rhombohedral Y2TeH4 (R-3m) by MACE-MPA-0 (machine-learned potential) → lowest optical-branch frequency at the BZ center (negative for an imaginary mode) 97.65 cm^-1
monoclinic SrN2Br2 (C2/m) by HSE → calculated electronic band gap 6.3 eV
monoclinic Ta2NbSe4 (C2/m) by r²SCAN → ħω_p 1.76 eV, rms Fermi velocity ⟨v_F²⟩^(1/2) 2.48 ×10⁵ m/s, ρ·λ 41.8 ×10⁻¹⁶ Ω m², ħω_p,min 1.18 eV, max. plasma freq. 2.24 eV, ρλ product along the best axis 27.9 ×10⁻¹⁶ Ω m²
orthorhombic NaV6O11 (Cmc21) by r2SCAN+U → energy above the convex hull 27 meV atom⁻¹, volumetric mass density 4.44 g/cm^3
orthorhombic Mg3Zn9Al2 (Immm) by r²SCAN → spectral extent of optical hyperbolicity 0.00 eV, average interband ε₂ between 800 and 2500 nm 64
La5ScZn4, (110) film, thickness t ≈ 8 Å by vdW-DF-C09 → work function Φ 2.4 eV
cubic PtIn6Ga2O8 (Fm-3m), electrons by HSE06 + spin-orbit coupling → 300 K Seebeck coefficient when doped to 1e+18 carriers per cubic centimeter -262 μV K⁻¹, 300 K Seebeck coefficient when doped to 1e+19 carriers per cubic centimeter -100 μV K⁻¹, 300 K Seebeck coefficient when doped to 1e+20 carriers per cubic centimeter -27 μV K⁻¹
hexagonal HgCu5 (P-62m) by HSE → DOS within ~0.2 eV of E_F 0.225 states/eV per atom
tetragonal Mg5Rh2AgIn2 (P4/mbm) by r²SCAN → Bader volume averaged over Mg sites 6.9 Å^3, Bader volume averaged over Rh sites 31.4 Å^3, Bader volume averaged over Ag sites 35.1 Å^3, Bader volume averaged over In sites 27.9 Å^3
monoclinic InAl3AsSb3 (Cm), at 2 GPa by QSGW → calculated electronic band gap 1.4 eV
Zn11AlSn (C2/m), 119Sn Mössbauer spectrum by r²SCAN → δ_IS (Sn, rel. to CaSnO3 or SnO2) 3.36 mm/s, nuclear quadrupole splitting of Sn -0.02 mm/s
AgGaNb2S5 (P3m1) by r2SCAN+rVV10 → formation energy per atom -1.0 eV atom⁻¹
tetragonal MnCo2Al4 (P4/mmm), (101) slab by r²SCAN → work function Φ 4.3 eV
Ni3Sn4(20-1) deposited on Sc2O2S(0001) by r2SCAN+rVV10 → minimum atom–atom distance between film and substrate 2.13 Å, interface dipole potential 0.699 eV
In0.4375Al0.125Ga0.4375P/AlAs heterojunction, coherently strained to (001)-oriented GaAs by HSE06 + spin-orbit coupling → electron barrier from In0.4375Al0.125Ga0.4375P into AlAs -0.170 eV, hole barrier from In0.4375Al0.125Ga0.4375P into AlAs 0.012 eV, calculated energy gap of In0.4375Al0.125Ga0.4375P 2.129 eV, calculated energy gap of AlAs 1.971 eV
cubic CoP3 (Im-3) by r2SCAN + spin-orbit coupling (remark: The undoped crystal's own electrons and holes change the coefficient by 10 μV/K or more up to 10¹⁹ per cm³ at 300 K, up to 10¹⁹ at 600 K and up to 10²⁰ at 900 K, and the second set's often at heavier doping and lower temperature too. Those values hang on the overlap, and on giving electrons and holes the same relaxation time. r2SCAN can close a real gap. HSE06 gives these bands a gap of 0.17 eV) → carrier concentration n = p in the undoped material at 300 K 1.6e+19 cm^-3, carrier concentration n = p in the undoped material at 600 K 3.8e+19 cm^-3, carrier concentration n = p in the undoped material at 900 K 6.8e+19 cm^-3
SrSi7N10 (Pc), S on N's site, site 2a at 0.2 0.16 0.33 by HSE → (-/+) transition level above the valence band 3.61 eV, (-/+) transition level below the conduction band 1.71 eV
monoclinic LiTa3O8 (C2/c), point defect H_i, in the growth limit that most favours this defect by r2SCAN with HSE06 band edges → E_f(q = +1, E_F = E_VBM) -2.76 eV, E_f(q = -1, E_F = E_VBM) 6.73 eV
Ti2Ni (Fd-3m), (331) surface by r²SCAN → specific surface energy 2.2 J/m^2
cubic Nb11W5 (Pm-3m) by r²SCAN → volume-normalized absorption cross section of a small nanosphere in water (400–700 nm) 12 μm²/μm³, volume-normalized absorption cross section of a small nanosphere in water (700–1350 nm) 4.5 μm²/μm³
LaNiRhAsP (P4/nmm) by r²SCAN → N_5d(E_F) of La in states/(eV·La atom) 0.21, N_4f(E_F) of La in states/(eV·La atom) 0.041, N_3d(E_F) of Ni in states/(eV·Ni atom) 0.18, N_4d(E_F) of Rh in states/(eV·Rh atom) 0.67, N_4s(E_F) of As in states/(eV·As atom) 0.014, N_4p(E_F) of As in states/(eV·As atom) 0.10
orthorhombic Ba3BeO3(O2) (Pmma) by r²SCAN → volumetric mass density 5.33 g/cm^3, energy relative to competing phases 134 meV atom⁻¹, cohesive energy (E_coh) 5.16 eV atom⁻¹
monoclinic Ag2Au6In (C2/m) by r²SCAN → N(E_F) with SOC 0.28 per eV per atom
BaPb3Se4 (Cmmm), on the lattice of BaPb3S4 by r²SCAN → mean NN distance 3.014 Å, mean Se-site bond distance (CN = 6) 3.046 Å